Calculated properties

We ran MACE-MPA-0 (machine-learned potential) on Ni6Fe6CoMn3 (I4mm, No. 107) and found that its unit-cell volume is 371.5 Å³ and its number of atoms in the cell is 32.
We ran r2SCAN on RuCo2Sc4 (R-3m, No. 166) and found that its unit cell volume (hexagonal axes) is 366.7 Å³ and its number of formula units Z is 3.
When NbRbTeO6 (Imma, No. 74) is calculated with r2SCAN, the cell volume is 545.8 Å³ and the number of atoms in the cell is 36.
We ran LDA on RuTaO4 (Cmmm, No. 65) and found that its cell volume V is 129.9 Å³ and its number of atoms in the cell is 12.
We ran r2SCAN on LaFe2SiC (Cmcm) and found that its volume of the conventional unit cell is 301.8 Å³ and its number of atoms in the cell is 20.
When Sc2RhLi (Fm-3m, No. 225) is calculated with WC, the cell volume (Z = 4) is 274.6 Å³.
We ran rev-vdW-DF2 on MoSiP3 (P-3m1, No. 164) and found that its unit cell volume is 178.6 Å³ and its number of formula units Z is 2.
When Pb2ScSbO6 (Fm-3m) is calculated with r2SCAN, the volume of the conventional unit cell is 533.2 Å³ and the number of atoms in the cell is 40.
We ran r2SCAN on In2AlCu9 (Immm, No. 71) and found that its volume of the conventional unit cell (24 atoms) is 317.9 Å³.
When NiCoNbSi2 (I-4m2, No. 119) is calculated with r2SCAN, the volume of the unit cell (10 atoms) is 127.4 Å³.
We ran MACE-MPA-0 (machine-learned potential) on AlInSrGe2 (P3m1, No. 156) and found that its unit cell volume is 127.4 Å³ and its number of atoms in the cell is 5.
When MoWS4 (P-6m2, No. 187) is calculated with GFN1-xTB (tight binding) (remark: doubtful: it relaxed to a cell whose proportions differ from the given one's by over 8%), the unit cell volume is 103.8 Å³, the number of atoms in the cell is 6 and the volume per atom is 17.30 Å³.
We ran revPBE+D3 on 3C-SiC (F-43m, No. 216) and found that its cell volume V (Z = 4) is 81.36 Å³ and its volume per atom is 10.17 Å³.
We ran PET-OMat-S (machine-learned potential) on cubic BiLi3 and found that its cell volume is 303.9 Å³ and its number of atoms in the cell is 16.
We ran r2SCAN on In2Mo2C (P63/mmc, No. 194) and found that its volume of the unit cell is 166.6 Å³ and its number of atoms in the cell is 10.
When Ta5C6 (P63/mcm) is calculated with PBEsol, the cell volume is 257.0 Å³, the number of atoms in the cell is 22 and the volume per atom is 11.68 Å³.
We ran PBE on CrVCoC2 (Pnnm, No. 58) and found that its unit cell volume (20 atoms) is 174.4 Å³ and its volume per atom is 8.720 Å³.
When CsSnFBr2 (P21/m) is calculated with HSE06, the unit-cell volume is 331.5 Å³ and the number of atoms in the cell is 10.
When Pb3Zn2Se5 (C2/m) is calculated with PBEsol, the unit cell volume is 531.8 Å³ and the number of formula units Z is 2.
When Al3YN4 (Cmmm, No. 65) is calculated with PBE, the volume of the conventional unit cell is 162.4 Å³ and the number of formula units Z is 2.
We ran r2SCAN on Zr3HfC2Sb2 (P3m1, No. 156) and found that its unit cell volume is 142.9 Å³ and its number of formula units Z is 1.
When Ta3CuS6 (P6322, No. 182) is calculated with r2SCAN, the volume of the unit cell is 356.0 Å³ and the number of formula units Z is 2.
When Ca3LiSb2H (Pnma, No. 62) is calculated with r2SCAN, the cell volume is 674.8 Å³ and the number of formula units Z is 4.
When Li3VO4 (C2/m) is calculated with MACE-MPA-0+D3(BJ) (machine-learned potential), the volume of the unit cell (16 atoms) is 136.2 Å³.
We ran PBEsol on ZnTe (F-43m, No. 216) and found that its unit cell volume is 222.3 Å³ and its number of atoms in the cell is 8.
When Al6TbLa2 (P6/mmm, No. 191) is calculated with r2SCAN, the conventional cell volume is 210.0 Å³ and the number of atoms in the cell is 9.
When RhRu2Li (P3m1, No. 156) is calculated with r2SCAN, the unit cell volume (8 atoms) is 108.2 Å³ and the volume per atom is 13.53 Å³.
When GaAuZn2Te4 (P-42c, No. 112) is calculated with r²SCAN+rVV10, the unit cell volume is 461.8 Å³ and the number of atoms in the cell is 16.
We ran PET-OMAD-S (machine-learned potential) on Al3InAsSb3 (R3m, No. 160) and found that its volume of the unit cell (hexagonal axes) is 690.1 Å³, its number of formula units Z is 3 and its volume per atom is 28.75 Å³.
We ran PBEsol on Cd3Mg2S3Te2 (R3m, No. 160) and found that its cell volume V (hexagonal axes) is 827.6 Å³ and its number of atoms in the cell is 30.
We ran HSE06 on Nb4Co3Ni3Ti2 (Pm) and found that its volume of the unit cell is 161.6 Å³ and its number of formula units Z is 1.
When Al2Co2S5 (Pm, No. 6) is calculated with r²SCAN+rVV10, the unit cell volume is 1356 Å³ and the number of atoms in the cell is 72.